Computed values

Formula	Space group	Functional	Result
PdRh4Y5	P4/mmm	DFT-r2SCAN	imaginary part of the interband dielectric function at 0.5 eV 73; imaginary part of the interband dielectric function at 0.75 eV 43; imaginary part of the interband dielectric function at 1 eV 27; imaginary part of the interband dielectric function at 1.25 eV 20; imaginary part of the interband dielectric function at 1.5 eV 14; imaginary part of the interband dielectric function at 2 eV 9.0
Ba2InO6Pd	Fm-3m	DFT-r2SCAN	imaginary part of the interband dielectric function at 0.5 eV 2.1; imaginary part of the interband dielectric function at 0.75 eV 1.4; imaginary part of the interband dielectric function at 1 eV 2.1; imaginary part of the interband dielectric function at 1.25 eV 3.0; imaginary part of the interband dielectric function at 1.5 eV 1.2; imaginary part of the interband dielectric function at 2 eV 3.9
AuInGa2	P21/m	DFT-r2SCAN	imaginary part of the interband dielectric function at 3 eV 10; imaginary part of the interband dielectric function at 5 eV 3.0
Lu5Tl3	P6_3/mcm	DFT-r2SCAN	imaginary part of the interband dielectric function at 3 eV 9.4; imaginary part of the interband dielectric function at 5 eV 10
Au4GaSbSn2	P2/m	DFT-r2SCAN	imaginary part of the interband dielectric function at 3 eV 7.0; imaginary part of the interband dielectric function at 5 eV 3.3
As4Ca2HfNb	P2/m	DFT-r2SCAN	imaginary part of the interband dielectric function at 0.5 eV 15; imaginary part of the interband dielectric function at 0.75 eV 15; imaginary part of the interband dielectric function at 1 eV 14; imaginary part of the interband dielectric function at 1.25 eV 13; imaginary part of the interband dielectric function at 1.5 eV 12; imaginary part of the interband dielectric function at 2 eV 8.8
HfTaPd6	P63/mmc	DFT-r2SCAN	imaginary part of the interband dielectric function at 0.5 eV 18; imaginary part of the interband dielectric function at 0.75 eV 19; imaginary part of the interband dielectric function at 1 eV 19; imaginary part of the interband dielectric function at 1.25 eV 19; imaginary part of the interband dielectric function at 1.5 eV 20; imaginary part of the interband dielectric function at 2 eV 34
GaPtSrZn	R3m	DFT-r2SCAN	imaginary part of the interband dielectric function at 3 eV 3.2; imaginary part of the interband dielectric function at 5 eV 4.7
CrGa3Ti4	I4/mmm	DFT-r2SCAN	imaginary part of the interband dielectric function at 3 eV 20; imaginary part of the interband dielectric function at 5 eV 8.9
Nb3Ru4Al	P4/mmm	DFT-r2SCAN	imaginary part of the interband dielectric function at 0.5 eV 49; imaginary part of the interband dielectric function at 0.75 eV 54; imaginary part of the interband dielectric function at 1 eV 40; imaginary part of the interband dielectric function at 1.25 eV 24; imaginary part of the interband dielectric function at 1.5 eV 23; imaginary part of the interband dielectric function at 2 eV 27
Y2ZrZn6	P6/mmm	DFT-r2SCAN	imaginary part of the interband dielectric function at 0.5 eV 57; imaginary part of the interband dielectric function at 0.75 eV 39; imaginary part of the interband dielectric function at 1 eV 22; imaginary part of the interband dielectric function at 1.25 eV 22; imaginary part of the interband dielectric function at 1.5 eV 22; imaginary part of the interband dielectric function at 2 eV 13
Cu2Pd8S	Immm	DFT-r2SCAN	imaginary part of the interband dielectric function at 0.5 eV 93; imaginary part of the interband dielectric function at 0.75 eV 77; imaginary part of the interband dielectric function at 1 eV 52; imaginary part of the interband dielectric function at 1.25 eV 37; imaginary part of the interband dielectric function at 1.5 eV 25; imaginary part of the interband dielectric function at 2 eV 18
YCo3	R-3m	DFT-r2SCAN	imaginary part of the interband dielectric function at 3 eV 13; imaginary part of the interband dielectric function at 5 eV 6.7
AlS2Sn	R-3m	DFT-r2SCAN	imaginary part of the interband dielectric function at 0.5 eV 4.7; imaginary part of the interband dielectric function at 0.75 eV 4.7; imaginary part of the interband dielectric function at 1 eV 4.2; imaginary part of the interband dielectric function at 1.25 eV 3.8; imaginary part of the interband dielectric function at 1.5 eV 7.3; imaginary part of the interband dielectric function at 2 eV 7.6
MoTaTi	P3m1	DFT-r2SCAN	imaginary part of the interband dielectric function at 0.5 eV 102; imaginary part of the interband dielectric function at 0.75 eV 77; imaginary part of the interband dielectric function at 1 eV 48; imaginary part of the interband dielectric function at 1.25 eV 37; imaginary part of the interband dielectric function at 1.5 eV 30; imaginary part of the interband dielectric function at 2 eV 21
AgAuZr	Imm2	DFT-r2SCAN	imaginary part of the interband dielectric function at 0.5 eV 10; imaginary part of the interband dielectric function at 0.75 eV 15; imaginary part of the interband dielectric function at 1 eV 23; imaginary part of the interband dielectric function at 1.25 eV 25; imaginary part of the interband dielectric function at 1.5 eV 25; imaginary part of the interband dielectric function at 2 eV 24